| Compound | Space group | System | Functional | Result |
|---|---|---|---|---|
| TiSi on Si(111), with segregated F | - | - | r²SCAN | interface energy 0.45 J/m² |
| Heusler Ru2TaAl | Fm-3m | - | r²SCAN | shear modulus 150 GPa; Young's modulus 378 GPa; Poisson ratio 0.26; density 11.7 g/cm³; hydrostatic bulk modulus 261 GPa; universal anisotropy index 0.01 |
| CoIr6B3 | P21/m | - | r²SCAN | electrons per atom (filled shells, Co 3d) 7.6; band centre from the Fermi level (filled shells, Co 3d) -2.67 eV; electrons per atom (filled shells, Ir 5d) 7.8; band centre from the Fermi level (filled shells, Ir 5d) -3.98 eV; electrons per atom (filled shells, B 2p) 2.5; band centre from the Fermi level (filled shells, B 2p) -5.48 eV |
| PdAg | P-6m2 | - | GGA-PBEsol | lowest optical phonon at the zone centre (negative if imaginary) 81.06 cm⁻¹; resistivity from phonons at 300 K (in the basal plane) 3.521 μΩ cm; resistivity from phonons at 300 K (along c) 3.058 μΩ cm; electron-phonon coupling constant λ 0.144; electrons' mean free path at 300 K 31.41 nm |
| Mn3(SeO3)3·H2O | P-1 | - | r²SCAN+U | energy above hull 0.0 meV/atom; density 3.66 g/cm³ |
| BaCu2V2O8 | I-42d | - | r²SCAN | vibrational free energy (50 K) 68 meV/atom; vibrational free energy (100 K) 66 meV/atom; vibrational free energy (200 K) 55 meV/atom; vibrational free energy (298 K) 37 meV/atom; vibrational free energy (600 K) -55 meV/atom; vibrational free energy (1000 K) -231 meV/atom |
| VSiAs | P4/nmm | - | r²SCAN | phonon-limited resistivity at 300 K 28.0 μΩ cm |
| NaBS2 | R-3c | P on S's site, site 18e at 0.88 0 0.25 | r²SCAN with HSE06 band edges | unpaired electrons (charge +1) 0.00; unpaired electrons (charge 0) 1; unpaired electrons (charge -1) 0.00 |
| Mg5Rh6Bi | Cmmm | - | r²SCAN | mean Bader charge (Mg) 1.59 e; mean Bader charge (Rh) -1.38 e; mean Bader charge (Bi) 0.33 e |
| skutterudite CoP3 | - | - | vdW-DF3-opt2 | isotropic shear modulus 120 GPa; isotropic Young's modulus 285 GPa; isotropic Poisson's ratio 0.191; elastic constant C11 327 GPa; elastic constant C12 67.2 GPa; elastic constant C13 67.2 GPa |
| C24H18BrCo2KO8 | P-1 | - | r²SCAN+rVV10 | electrons per atom (filled shells, C 2p) 2.6; band centre from the valence band top (filled shells, C 2p) -5.34 eV; electrons per atom (filled shells, O 2p) 4.7; band centre from the valence band top (filled shells, O 2p) -3.45 eV; electrons per atom (filled shells, Br 4p) 5.8; band centre from the valence band top (filled shells, Br 4p) -0.07 eV |
| A15 Nb3Pt | Pm-3n | - | LDA | density of states within about 0.2 eV of the Fermi level 1.229 states/eV per atom |
| FeBAs2O6 | C2/c | - | r²SCAN+U+rVV10 | formation energy -1.62 eV per atom |
| Hf2PdPt | Amm2 | - | r²SCAN | nearest neighbours (Hf–Pt) 2.75 Å; nearest neighbours (Hf–Pd) 2.76 Å |
| HoBi2O4Br | P4/mmm | - | r²SCAN+SOC | undoped Seebeck coefficient (a, 900 K) -640 μV/K; undoped Seebeck coefficient (c, 900 K) -181 μV/K |
| Ca4AgAl | P4/mmm | - | r²SCAN | wavelength (dip in reflectance) 440 nm; reflectance (dip in reflectance) 40 % |